DFT results

| compound | space group | functional | result |
|---|---|---|---|
| orthorhombic LaFeO3 | - | r2SCAN+U+rVV10 | unit cell volume (Z = 4) 242.0 Å³ |
| Ca2In3Sn | Cm | HSE06 | volume of the unit cell 335.3 Å³; number of atoms in the cell 12 |